Calculated properties

compound  symmetry  case  functional  remark  result
ScZnGa5  P4/mmm  -  BEEF-vdW  -  V/N 19 Å³/atom
pyrite-type silicon diarsenide  -  -  r²SCAN  -  unscreened intraband plasma energy 3.06 eV; solar absorptance αs (opaque) 51 %; visible transmittance T_vis at a film thickness of 10 nm 19 %; ⟨ε2^inter⟩ (800–2500 nm) 13
Hf4CoAg  F-43m  double counting: fixed, bands: r2scan, kelvin: 600  r2SCAN+DMFT at 600 K with a fixed double counting  -  magnetic-ion contribution to the states at the poorer edge of the DMFT gap (0 if there is no gap or a wide band sets it) 0.00 %
NiPtHfO6  P4_2nm  -  r2SCAN+U  -  magnetic moment per atom 0.0 Bohr magnetons per atom
CdC2H3PO3·H2O  Pmn2_1  -  r2SCAN+rVV10 and r2SCAN  -  elastic stiffness constant C11 62.2 GPa; elastic stiffness constant C12 3.0 GPa; elastic stiffness constant C13 14.4 GPa; elastic stiffness constant C22 24.4 GPa; elastic stiffness constant C23 6.5 GPa; elastic stiffness constant C33 73.6 GPa
GeSi3O8  P3_221  interstitial hydrogen atom  r2SCAN with HSE06 band edges  -  ZPL energy for hole capture by the -1 charge state 4.47 eV; Franck-Condon shift dFC for capture of a hole by a center of charge -1 2.53 eV; emission peak energy for radiative hole capture in charge state -1 1.95 eV; emission bandwidth at 300 K for hole capture by a center of charge -1 1.01 eV
NaCuPuCl6  P-31c  -  r2SCAN+U+rVV10  -  μ0M 0.21 T
ThCo2SiC  Cmcm  -  r²SCAN  -  ρλ along the worst axis 28.8 ×10⁻¹⁶ Ω m²
Nb2Co2InSb  I-42d  -  r²SCAN  -  elastic stiffness constant C11 313 GPa; elastic stiffness constant C12 93.7 GPa; elastic stiffness constant C13 94.8 GPa; elastic stiffness constant C33 312 GPa; elastic stiffness constant C44 68.5 GPa; elastic stiffness constant C66 69.0 GPa
C10H20O7  P-1  -  r2SCAN+rVV10  -  dNN(H–O) 0.97 Å; dNN(C–H) 1.09 Å; dNN(C–O) 1.43 Å
Cs2InAlCl6  Fm-3m  -  r2SCAN+rVV10  -  dNN(Al–Cl) 2.33 Å; dNN(In–Cl) 2.97 Å; dNN(Cs–Cl) 3.77 Å
E-type gadolinium pyrosilicate  Pnma  -  GGA-PBEsol  without LO-TO splitting  highest optical phonon frequency at Γ 1013 cm-1
PaH2Te  Pmmn  -  r²SCAN  -  mean atoms-in-molecules (AIM) basin volume for Pa 19.6 Å³; mean atoms-in-molecules (AIM) basin volume for H 5.9 Å³; mean atoms-in-molecules (AIM) basin volume for Te 31.0 Å³
Cs2KBiCl6  P2_1/c  -  r2SCAN+rVV10  -  energy above the ground-state hull 10 meV per atom; cohesion energy 3.24 eV per atom; density 3.49 g cm⁻³; DFT+SOC formation energy -1.909 eV per atom
Ag3NbSe2Te2  Cmm2  -  HSE  doubtful  electron effective mass m* 1.02 m_e
C34H20  C2  -  r2SCAN+rVV10  -  hole effective mass at 3° from the c axis 2.2 m_e; hole eff. mass (3° from bc-plane normal) 2.9 m_e; m*h,b 26 m_e
Sc3MgGa2  P4/mmm  -  r²SCAN  -  calculated energy gap 0.0 eV
HfZr2Pd  P4/mmm  -  PET-OMat-S (machine-learned potential)  -  lowest optical phonon frequency at Γ (imaginary shown as negative) 87.07 cm-1
MgCu4Al8  I4/mmm  -  r²SCAN  -  magnitude of CQ(Cu) 10.7 MHz; highest-frequency Cu NQR line 5.40 MHz
Ti3VTe6  R-3  -  r2SCAN+rVV10  -  magnetic moment on the vanadium atom 2.35 μ_B; magnetic moment on the tellurium atom -0.08 μ_B
FePSe  P2_1/c  uniaxially strained by +1.5% along [001]  HSE  -  V/N 14 Å³/atom
iridium trifluoride (IrF3)  R-3c  valence-band holes  r2SCAN + SOC  The undoped crystal's own electrons and holes change the coefficient by 10 μV/K or more up to 10¹⁸ per cm³ at 900 K, and the second set's often at heavier doping and lower temperature too. Those values hang on the gap, and on giving electrons and holes the same relaxation time. r2SCAN usually makes a gap too narrow. HSE06 gives these bands a gap of 3.11 eV  thermopower at 900 K for a doping level of 1e+18 cm⁻³ 757 μV K⁻¹; thermopower at 900 K for a doping level of 1e+19 cm⁻³ 638 μV K⁻¹; thermopower at 900 K for a doping level of 1e+20 cm⁻³ 441 μV K⁻¹; thermopower at 900 K for a doping level of 1e+21 cm⁻³ 245 μV K⁻¹
WTeSe on GaS  -  -  r2SCAN+rVV10 with HSE06 band edges  -  conduction band step from GaS to WTeSe -0.373 eV
YPt2Si2  Fmmm  -  r²SCAN  -  heat of formation -1.1 eV per atom
WCo3Si4  R3  -  HSE  -  bulk modulus B 218 GPa
Aurivillius-phase Bi2W2O9  Pbcn  oxygen self-interstitial  r2SCAN with HSE06 band edges  further charges may be stable  ZPL energy for hole capture by the -2 charge state 2.02 eV; Franck-Condon shift dFC for capture of a hole by a center of charge -2 1.13 eV; average phonon energy for hole capture in charge state -2 47 meV; HR factor S, lower limit (h⁺ capture, charge state -2) 24.3; ΔEb (classical, nonradiative hole capture, q = -2) 0.17 eV; emission peak energy for radiative hole capture in charge state -2 0.88 eV
Pt5SnP  P4/mmm  -  PBEsol + SOC  -  root-mean-square Fermi velocity 0.50 ×10⁶ m/s; Allen–Dynes logarithmically averaged phonon energy 8.7 meV; root-mean-square phonon energy ħω_2 weighted by electron–phonon coupling 14 meV; product λ⟨ω²⟩ of electron-phonon coupling strength and mean-square phonon energy 88 meV²; phonon energy at 50% of the integrated e-ph coupling strength λ 8.7 meV; maximum phonon energy 45 meV
CaMg2Ag3  P4/mmm  -  r²SCAN  -  shear modulus of elasticity 22.0 GPa; Young's modulus E 58.4 GPa; Poisson ratio 0.33; density 5.61 g cm⁻³; B 56.6 GPa; Ranganathan–Ostoja-Starzewski anisotropy index 2.9
SrMg4Pt2  P42/mnm  -  r²SCAN  -  shear modulus of elasticity 27.2 GPa; Young's modulus E 71.7 GPa; Poisson ratio 0.32; density 6.39 g cm⁻³; B 64.3 GPa; Ranganathan–Ostoja-Starzewski anisotropy index 0.23
ZrCrIn5  P4/mmm  -  r2SCAN + SOC  -  magnetocrystalline anisotropy K 0.17 MJ/m³; magnetic anisotropy ΔE 0.17 meV per magnetic atom
Ca3CrO5  P4/nmm  -  r2SCAN+U  -  density 3.22 g cm⁻³
P42/nmc HfO2(101) on Fm-3m PbF2(111)  -  -  r2SCAN+rVV10 with HSE06 band edges  -  valence band step from PbF2 to HfO2 -0.01 eV